With r2SCAN+rVV10 shifted to the HSE06 gap, we obtain for C20H8F10O4 in P-1, No. 2 a refractive index at long wavelengths of 1.75, an electronic permittivity of 3.05, a refractive index at 589 nm of 1.82, a birefringence at long wavelengths of 0.233, a birefringence at 589 nm of 0.304 and a Abbe number of 12. Calculations on V on Nb's site in monoclinic AlNbO4 in C2/m with r2SCAN with HSE06 band edges (remark: Its formation energy is below zero at every Fermi level, so either the crystal takes up this defect in bulk, or a competing phase that would limit it isn't listed) yield an emission width at 300 K (hole capture at charge -1) of 0.69 eV. With r²SCAN, we obtain for Y3Cu6Ga5 in Immm a volume of 16.5 Å³ per atom. With HSE06+D3, we obtain for CsSmZnTe3 in Cmcm (remark: 4f levels left out) a calculated least direct gap of 1.98 eV and a calculated band gap with spin-orbit coupling of 1.66 eV. Calculations on HfCuSiAs in P4/nmm with r²SCAN yield a vibrational free energy (50 K) of 35 meV/atom, a vibrational free energy (100 K) of 31 meV/atom, a vibrational free energy (200 K) of 15 meV/atom, a vibrational free energy (298 K) of -12 meV/atom, a vibrational free energy (600 K) of -138 meV/atom and a vibrational free energy (1000 K) of -364 meV/atom. With r2SCAN+U, we obtain for Ni2O4B in Pnma, No. 62 a mean Bader charge (Ni) of 1.43 e, a mean Bader charge (B) of 2.41 e and a mean Bader charge (O) of -1.32 e. Calculations on CuNd2CsSe4 in Cmcm, No. 63 with r2SCAN+rVV10 (remark: 4f levels left out) yield an energy above hull of 0.0 meV/atom and a density of 5.80 g/cm³. With HSE06, we obtain for pyrite FeS2 (under an applied pressure of 15 GPa) a calculated band gap of 2.08 eV. With r²SCAN, we obtain for SnAl3La2 in Pmm2, No. 25 a field gradient Vzz (Sn) of -5.32 ×10²¹ V/m² and a field gradient's asymmetry (Sn) of 0.01. Calculations on a Zr substitutional on La in InLaGeS4 in P2_1, No. 4 with r2SCAN+rVV10 with HSE06 band edges yield a unpaired electrons (charge +1) of 0.00 and a unpaired electrons (charge 0) of 1. Calculations on CaRh3Ge2 in P6/mmm with r²SCAN yield a states at the Fermi level per eV per atom of its element (Ca 3d) of 0.12, a states at the Fermi level per eV per atom of its element (Rh 4d) of 0.41, a states at the Fermi level per eV per atom of its element (Ge 4s) of 0.034 and a states at the Fermi level per eV per atom of its element (Ge 4p) of 0.26. With r2SCAN+U+rVV10, we obtain for WCl4 in P-1, No. 2 (temperature: 600 K) an isochoric heat capacity of 1.65 MJ/(m³ K). Calculations on the (001) surface of BaCaSi in Pnma with r2SCAN+rVV10 yield a surface energy of 0.72 J/m². Calculations on In2MnBiS6 in P2_1/m, No. 11 with r2SCAN+rVV10 yield a net magnetic moment of 0.00 μB per atom. Calculations on MgCs3Br6 in Cmc2_1, No. 36 with r2SCAN+rVV10 yield a mean Bader charge (Cs) of 0.86 e, a mean Bader charge (Mg) of 1.69 e and a mean Bader charge (Br) of -0.71 e. Calculations on HgBa2O2Br2 in C2/m, No. 12 (+2.4% [001] uniaxial strain, lateral dimensions fixed) with LDA yield a calculated smallest direct gap of 3.480 eV. Calculations on BaAuSn2 in Cmcm with r²SCAN yield a mean Bader basin volume (Ba) of 29.2 Å³, a mean Bader basin volume (Au) of 27.5 Å³ and a mean Bader basin volume (Sn) of 29.8 Å³. With r2SCAN+rVV10, we obtain for the 119Sn Mössbauer spectrum of AgSnGeTe3 in P21/m an isomer shift against CaSnO3 or SnO2 (Sn) of 3.23 mm/s, a quadrupole splitting (Sn) of -0.49 mm/s, a field gradient Vzz (Sn) of 5.73 ×10²¹ V/m² and a field gradient's asymmetry (Sn) of 0.42. Calculations on Li2CuIn2AlTe6 in I-42d with r²SCAN yield a volume of 31.0 Å³ per atom. Calculations on Ag2RuSc3 in P4/mmm, No. 123 with r²SCAN yield a volume of 18.7 Å³ per atom. With PBEsol, we obtain for PdIn7Au4 in P-43m, No. 215 a density of states within about 0.4 eV of the Fermi level of 0.411 states/eV per atom and a highest zone-centre vibration of the computed cell of 160.2 cm⁻¹. With HSE06, we obtain for Ba5Fe3F19 in I4/m a calculated band gap of 4.71 eV. With PET-OMat-S (machine-learned potential), we obtain for stannite CdCu2SiTe4 in I-42m, No. 121 ((110) in-plane biaxial strain of +1.2%) a volume of 29.1 Å³ per atom. Calculations on Ag3GeP7 in P2_1/m, No. 11 (temperature: 300 K) with r²SCAN yield a lattice thermal conductivity (a) of 2.4 W/(m K), a lattice thermal conductivity (b) of 2.3 W/(m K) and a lattice thermal conductivity (c) of 2.0 W/(m K).